DFT results

KCr3S5 (C2/m) by r2SCAN meta-GGA → rate of change of the band gap with pressure -22.0 meV/GPa, theoretical derivative of the band gap with respect to ln V 1.22 eV, theoretical dE_g^dir/d ln V 1.06 eV, d(log moment)/d(log volume) 0.30, modulus of hydrostatic compression 55.4 GPa
C7H12O2 (P2_1) by r2SCAN+rVV10 → rate of change of the band gap with pressure -84.1 meV/GPa, theoretical derivative of the band gap with respect to ln V 0.96 eV, theoretical dE_g^dir/d ln V 1.00 eV, modulus of hydrostatic compression 11.4 GPa